Simulation summary

DFT (PBEsol) gives Th2Ru2In (P4/mbm) a unit cell volume (10 atoms) of 217.0 Å³. HSE06 hybrid DFT gives RbTlCu4Cl4I2 (Pm) a unit cell volume of 339.6 Å³, a number of atoms in the cell of 12 and a volume per atom of 28.30 Å³. r2SCAN+rVV10 gives Ta7S12 (C2/m) a unit cell volume (38 atoms) of 704.9 Å³. r2SCAN+rVV10 gives HgMo2Te4 (P-3m1) a unit cell volume (Z = 1) of 187.1 Å³ and a volume per atom of 26.73 Å³. r2SCAN+rVV10 predicts that CuIn24As7Te24 (P1) has a unit cell volume of 1865 Å³ and a number of atoms in the cell of 56. r2SCAN meta-GGA predicts that Cs3Sr2NpO6 (C2/m) has a unit cell volume of 483.6 Å³ and a number of formula units Z of 2. r2SCAN meta-GGA predicts that Cu3Au2 (P4/m) has a unit cell volume of 139.6 Å³ and a number of atoms in the cell of 10. DFT (PBE) predicts that ordered In0.6Ga0.4As (I-4m2) has a unit cell volume (20 atoms) of 544.5 Å³ and a volume per atom of 27.22 Å³. r2SCAN+rVV10 predicts that RbInSb2 (P42/ncm) has a unit cell volume (16 atoms) of 629.0 Å³. r2SCAN meta-GGA gives Sr2Np2O7 (P21/m) a unit cell volume of 341.0 Å³, a number of formula units Z of 2 and a volume per atom of 15.50 Å³. PET-OMAD-S+D3(BJ) (machine-learned potential) predicts that BiSb3Te6 (R3m) has a unit cell volume (hexagonal axes, 30 atoms) of 902.0 Å³ and a volume per atom of 30.07 Å³. r2SCAN+SOC gives In2PBi (I-42d) a unit cell volume (Z = 4) of 503.7 Å³. r2SCAN meta-GGA predicts that MgGaSn2 (P4/mmm) has a unit cell volume (Z = 1) of 92.36 Å³. r2SCAN meta-GGA predicts that CoIr3 (P63/mmc) has a unit cell volume (Z = 2) of 108.6 Å³ and a volume per atom of 13.58 Å³. r2SCAN meta-GGA gives orthorhombic silver tantalate (Cmcm) a unit cell volume (Z = 8) of 484.4 Å³. r2SCAN meta-GGA gives Cd2SSe (R-3m) a unit cell volume (hexagonal axes) of 260.1 Å³, a number of formula units Z of 3 and a volume per atom of 21.68 Å³. MACE-MPA-0 (machine-learned potential) predicts that cadmium zirconate (R-3) has a unit cell volume (hexagonal axes, Z = 6) of 416.5 Å³. CHGNet 0.3.0 (machine-learned potential) gives ordered Hg0.5Zn0.5S0.5Se0.5 (R3m) a unit cell volume (hexagonal axes, 12 atoms) of 304.2 Å³. r2SCAN meta-GGA gives La2SnBi (Cmcm) a unit cell volume (16 atoms) of 557.9 Å³ and a volume per atom of 34.87 Å³. r2SCAN+rVV10 predicts that calcium dioxide (C2/c) has a unit cell volume of 150.0 Å³, a number of atoms in the cell of 12 and a volume per atom of 12.50 Å³. SOGGA gives YSc2InN4 (P4/mmm) a unit cell volume (Z = 1) of 98.72 Å³ and a volume per atom of 12.34 Å³. rev-vdW-DF2 gives Cs2CuCl4 (Pnma) a unit cell volume of 896.0 Å³ and a number of formula units Z of 4. rVV10 gives C12F8N4S2 (C2/m) a unit cell volume (Z = 2) of 656.6 Å³ and a volume per atom of 12.63 Å³. optPBE-vdW gives Cd2Be3STe4 (R3m) a unit cell volume (hexagonal axes) of 786.4 Å³ and a number of atoms in the cell of 30.